EuPd3 in Pm-3m, cubic was studied in r²SCAN, where its unit cell volume (Z = 1) equals 71.64 Å³.
SrTi2SnS6 in P4/mmm, tetragonal was studied in PBEsol, where its unit cell volume (Z = 1) equals 207.3 Å³ and its volume per atom equals 20.73 Å³.
Sc2AlSi2 in Immm, orthorhombic was studied in r²SCAN, where its unit cell volume equals 174.7 Å³ and its number of formula units Z equals 2.
LiNiPO4 in Cmcm was studied in HSE06, where its unit cell volume equals 267.7 Å³ and its number of formula units Z equals 4.
Y6Mg23Zn in Fm-3m, cubic was studied in r²SCAN, where its unit cell volume (120 atoms) equals 2933 Å³.
Within r2SCAN+rVV10, YCuAlP in Pmmn, orthorhombic is found to have a unit cell volume of 1464 Å³ and a number of atoms in the cell of 80.
L10 AuCu in P4/mmm, tetragonal was studied in r²SCAN, where its unit cell volume equals 29.06 Å³, its number of atoms in the cell equals 2 and its volume per atom equals 14.53 Å³.
Within r2SCAN+rVV10, In3Te in Im-3m, cubic is found to have a unit cell volume of 232.4 Å³ and a number of atoms in the cell of 8.
Within r2SCAN-L, RbMoTeO6 in P312 is found to have a unit cell volume of 151.2 Å³ and a number of formula units Z of 1.
SrCu3Ge4O12 in Im-3, cubic was studied in PBEsol, where its unit cell volume equals 387.6 Å³ and its number of formula units Z equals 2.
Ti2CoNiSi2 in Pmc21, orthorhombic was studied in PBEsol, where its unit cell volume equals 152.5 Å³ and its number of formula units Z equals 2.
Within r2SCAN+D3(BJ), MoF6 in Pnma (remark: doubtful: the pseudopotential, basis or grid may have caused an error) is found to have a unit cell volume of 376.4 Å³, a number of formula units Z of 4 and a volume per atom of 13.44 Å³.
Within r2SCAN+rVV10, RbFeMo2O8 in P-3m1 is found to have a unit cell volume (12 atoms) of 204.0 Å³.
PbMgSn2Se4 in Cmmm, orthorhombic was studied in PBEsol, where its unit cell volume equals 406.2 Å³ and its number of atoms in the cell equals 16.
Zn4RhNi in I4/mmm, tetragonal was studied in PBEsol, where its unit cell volume equals 185.8 Å³, its number of formula units Z equals 2 and its volume per atom equals 15.48 Å³.
Within RPBE, B2 HfPt is found to have a unit cell volume (Z = 1) of 37.77 Å³ and a volume per atom of 18.88 Å³.
Within PET-OMAD-S+D3(BJ) (machine-learned potential), Ca2TiO4 in I4/mmm, tetragonal is found to have a unit cell volume of 167.2 Å³ and a number of formula units Z of 2.
CdHgGeTe4 in C2, monoclinic was studied in PET-MAD-S 1.6 (machine-learned potential), where its unit cell volume (14 atoms) equals 494.8 Å³.
NbPd6Au5 in Cmmm, orthorhombic was studied in r²SCAN, where its unit cell volume (24 atoms) equals 386.2 Å³.
AgGaAlP5 in I-4, tetragonal was studied in r²SCAN, where its unit cell volume equals 317.1 Å³, its number of formula units Z equals 2 and its volume per atom equals 19.82 Å³.
Within MEAM (force field), Mn2FeCo in Pmm2, orthorhombic is found to have a unit cell volume of 47.05 Å³ and a number of formula units Z of 1.
Within r²SCAN, Au6Sn2BiSb3 in Amm2, orthorhombic is found to have a unit cell volume (Z = 2) of 567.0 Å³.
WRu2Ir in Cmcm was studied in PBEsol, where its unit cell volume (16 atoms) equals 223.7 Å³.
Nb2CSn MAX phase in P63/mmc was studied in MACE-MPA-0 (machine-learned potential), where its unit cell volume equals 128.6 Å³, its number of atoms in the cell equals 8 and its volume per atom equals 16.07 Å³.
CeHfNi2 in Amm2 was studied in r²SCAN, where its unit cell volume equals 142.3 Å³ and its number of atoms in the cell equals 8.
Al2Ga3N3Sb2 in R3m, rhombohedral was studied in LDA, where its unit cell volume (hexagonal axes) equals 495.4 Å³ and its number of formula units Z equals 3.
Within PBEsol, MgCdRh2Ge in Cm, monoclinic is found to have a unit cell volume (10 atoms) of 169.4 Å³.
In(NO3)2F in C2/m was studied in r2SCAN+rVV10, where its unit cell volume (20 atoms) equals 282.2 Å³.
SbB2NAs2 in Imm2, orthorhombic was studied in rev-vdW-DF2, where its unit cell volume equals 184.4 Å³, its number of atoms in the cell equals 12 and its volume per atom equals 15.37 Å³.
Within r2SCAN+rVV10, Cu2Fe2S3 in Cmcm, orthorhombic is found to have a unit cell volume (Z = 4) of 538.7 Å³ and a volume per atom of 19.24 Å³.
Y2AuZn in P4/mmm, tetragonal was studied in r²SCAN, where its unit cell volume (4 atoms) equals 91.12 Å³.
Ba2CaMoO6 in I4/m, tetragonal was studied in r2SCAN+rVV10, where its unit cell volume (Z = 2) equals 291.8 Å³.